Computed values

## lithium arsenide (Li3As) in P6₃/mmc, element: Li
r²SCAN, harmonic, at constant volume results
harmonic vibrational heat capacity at 298 K calculated with r2SCAN: 85.2 J/(mol K)

## Cs₂Te₃ in Cmc2₁
r²SCAN, harmonic, at constant volume results
harmonic vibrational heat capacity at 298 K calculated with r2SCAN: 123.0 J/(mol K)

## MnFeGa in P6₃/mmc
r²SCAN, harmonic, at constant volume results
harmonic vibrational heat capacity at 298 K calculated with r2SCAN: 69.6 J/(mol K)

## NiRh₂Zn₃ in P-3m1
r²SCAN, harmonic, at constant volume results
harmonic vibrational heat capacity at 298 K calculated with r2SCAN: 140.4 J/(mol K)

## Zn₃BeAl₈O₁₆ in I-42d
r²SCAN, harmonic, at constant volume results
harmonic vibrational heat capacity at 298 K calculated with r2SCAN: 459 J/(mol K)

## ZnGaAsS in Pmn21
r²SCAN+rVV10, harmonic, at constant volume results
harmonic vibrational heat capacity at 298 K calculated with r2SCAN: 91.2 J/(mol K)

## ZrNbC₂ in P4/nmm
r²SCAN, harmonic, at constant volume results
harmonic vibrational heat capacity at 298 K calculated with r2SCAN: 75.2 J/(mol K)

## Sc2NbB5 in Cmcm
r²SCAN, harmonic, at constant volume results
harmonic vibrational heat capacity at 298 K calculated with r2SCAN: 131.2 J/(mol K)

## Ga₂AlN₃ in Imm2
r²SCAN, harmonic, at constant volume results
harmonic vibrational heat capacity at 298 K calculated with r2SCAN: 99.6 J/(mol K)

## LaTiNbO₆ in P3
r²SCAN, harmonic, at constant volume results
harmonic vibrational heat capacity at 298 K calculated with r2SCAN: 171.9 J/(mol K)

## In2VTe4 in P-3m1
r²SCAN+rVV10, harmonic, at constant volume results
harmonic vibrational heat capacity at 298 K calculated with r2SCAN: 168.7 J/(mol K)

## HfTi₂N in Cmmm
r²SCAN, harmonic, at constant volume results
harmonic vibrational heat capacity at 298 K calculated with r2SCAN: 82.0 J/(mol K)

## MgHg₂CdSe₄ in I-42m
r²SCAN+rVV10, harmonic, at constant volume results
harmonic vibrational heat capacity at 298 K calculated with r2SCAN: 191.2 J/(mol K)

## K₃NaLa₄O₈ in Pmm2
r²SCAN, harmonic, at constant volume results
harmonic vibrational heat capacity at 298 K calculated with r2SCAN: 358 J/(mol K)

## Sc₂PtGe in P2₁/m
r²SCAN, harmonic, at constant volume results
harmonic vibrational heat capacity at 298 K calculated with r2SCAN: 94.4 J/(mol K)

## Gd3AlO in Pm-3m
r²SCAN, harmonic, at constant volume results
harmonic vibrational heat capacity at 298 K calculated with r2SCAN: 115.5 J/(mol K)